r2SCAN predicts that ordered Cu<sub>7</sub>In<sub>0.5</sub>Ga<sub>0.5</sub> (P4/mmm) has an E above hull of 29 meV per atom, an E<sub>coh</sub> of 3.74 eV per atom, a DOS at the Fermi level of 0.30 per eV per atom, a bare Sommerfeld coefficient of 5.60 mJ/(mol K²) and a volumetric mass density of 9.12 g/cm3.
r2SCAN predicts that HfAlB<sub>4</sub> (P6/mmm) has an E above hull of 91 meV per atom, an E<sub>coh</sub> of 6.26 eV per atom, a DOS at the Fermi level of 0.21 per eV per atom, a bare Sommerfeld coefficient of 3.00 mJ/(mol K²), a volumetric mass density of 7.48 g/cm3 and an energy of formation including the spin-orbit interaction of -0.475 eV per atom.
PBEsol+DMFT gives MgV4InN2 (P-6m2) an electronic specific-heat coefficient γ of 20.032 mJ/(mol K²).
r2SCAN predicts that potassium tetrafluoroaurate (KAuF4) (I4/mcm) has a heat capacity at constant volume (50 K) of 43.2 J/(mol K), a heat capacity at constant volume (100 K) of 79.2 J/(mol K), a heat capacity at constant volume (200 K) of 112.8 J/(mol K), a heat capacity at constant volume (298 K) of 128.4 J/(mol K), a heat capacity at constant volume (600 K) of 143.4 J/(mol K) and a heat capacity at constant volume (1000 K) of 147.0 J/(mol K).
PBEsol+DMFT predicts that CoCu (R-3m) (under 10 GPa) has an electronic specific-heat coefficient γ of 34.60 mJ/(mol K²).
r2SCAN, quasi-harmonic to first order, at constant pressure, with the electrons' part, if any gives CaGa<sub>4</sub>As<sub>4</sub> (P-3m1) a heat capacity at constant pressure at 300 K (r2SCAN) of 213.3 J/(mol K).
r2SCAN predicts that ordered AgGa<sub>0.5</sub>Al<sub>0.5</sub>O<sub>2</sub> (P-3m1) has a vibrational entropy at 50 K of 6.0 J/(mol K), a vibrational entropy at 100 K of 20.8 J/(mol K), a vibrational entropy at 200 K of 52.0 J/(mol K), a vibrational entropy at 298 K of 79.2 J/(mol K), a vibrational entropy at 600 K of 139.2 J/(mol K) and a vibrational entropy at 1000 K of 187.6 J/(mol K).
r2SCAN+U gives AgPu<sub>2</sub>F<sub>8</sub> (P-1) an E above hull of 13 meV per atom, a DOS at the Fermi level of 0.88 per eV per atom, a bare Sommerfeld coefficient of 22.8 mJ/(mol K²), a volumetric mass density of 8.59 g/cm3 and a density of states at the Fermi level with spin-orbit coupling of 0.91 per eV per atom.
r2SCAN+rVV10, harmonic gives 2H-MoTe2 (P63/mmc) a highest lattice vibrational frequency from the r2SCAN meta-GGA of 293 cm-1, a S<sub>vib</sub>(298 K, r2SCAN) of 105.6 J/(mol K) and a frequency of the most unstable phonon mode in r2SCAN with van der Waals corrections (negative, or 0 if none is unstable) of 0 cm-1. Measurements on it find a standard entropy of 115.27 J/(mol K).
PBEsol+DMFT gives CuSnSeS<sub>2</sub> (C2/m) an electronic specific-heat coefficient γ of 5.715 mJ/(mol K²).
r2SCAN predicts that Sr<sub>6</sub>Au<sub>5</sub>Sb (Immm) has an E above hull of 66 meV per atom, an E<sub>coh</sub> of 3.38 eV per atom, a DOS at the Fermi level of 0.48 per eV per atom, a bare Sommerfeld coefficient of 13.6 mJ/(mol K²), a volumetric mass density of 7.86 g/cm3 and an energy of formation including the spin-orbit interaction of -0.834 eV per atom.
r2SCAN predicts that NbRuSi (Ima2) has an E above hull of 20 meV per atom, an E<sub>coh</sub> of 6.51 eV per atom, a DOS at the Fermi level of 0.63 per eV per atom, a bare Sommerfeld coefficient of 4.47 mJ/(mol K²) and a volumetric mass density of 8.40 g/cm3.
r2SCAN+U predicts that Mg<sub>2</sub>NiNb<sub>2</sub>O<sub>8</sub> (C2/c) has a vibrational entropy at 50 K of 8 J/(mol K), a vibrational entropy at 100 K of 42 J/(mol K), a vibrational entropy at 200 K of 133 J/(mol K), a vibrational entropy at 298 K of 218 J/(mol K), a vibrational entropy at 600 K of 410 J/(mol K) and a vibrational entropy at 1000 K of 567 J/(mol K).
r2SCAN gives BaAl<sub>2</sub> (C2/m) an E above hull of 8 meV per atom, an E<sub>coh</sub> of 3.36 eV per atom, a DOS at the Fermi level of 0.48 per eV per atom, a bare Sommerfeld coefficient of 3.42 mJ/(mol K²) and a volumetric mass density of 3.63 g/cm3.
r2SCAN gives AgCu2TaS4 (P-42m) a vibrational entropy at 50 K of 39.2 J/(mol K), a vibrational entropy at 100 K of 97.6 J/(mol K), a vibrational entropy at 200 K of 194.4 J/(mol K), a vibrational entropy at 298 K of 263.2 J/(mol K), a vibrational entropy at 600 K of 396.0 J/(mol K) and a vibrational entropy at 1000 K of 496.0 J/(mol K).
r2SCAN gives Sr<sub>2</sub>Au<sub>4</sub>InSi<sub>3</sub> (P-4m2) an E above hull of 36 meV per atom, an E<sub>coh</sub> of 3.89 eV per atom, a DOS at the Fermi level of 0.37 per eV per atom, a bare Sommerfeld coefficient of 8.7 mJ/(mol K²), a volumetric mass density of 9.16 g/cm3 and an energy of formation including the spin-orbit interaction of -0.547 eV per atom.